First-principles data

## FeOsO4 (Pnc2, no. 30)
r2SCAN+U results
D_calc: 8.18 g/cm³
signed distance to the hull of all other phases (positive above): 10 meV per atom

## Ba2PF (R-3m, no. 166)
r2SCAN results
D_calc: 4.65 g/cm³
signed distance to the hull of all other phases (positive above): 100 meV per atom
E_coh: 4.33 eV atom⁻¹

## SrAcFeTaO6 (Pc, no. 7)
r2SCAN+U results
D_calc: 8.08 g/cm³
signed distance to the hull of all other phases (positive above): -9 meV per atom

## CsLa2Ti2NbO10 (P4mm, no. 99)
r2SCAN results
D_calc: 5.45 g/cm³
signed distance to the hull of all other phases (positive above): 14 meV per atom
E_coh: 6.64 eV atom⁻¹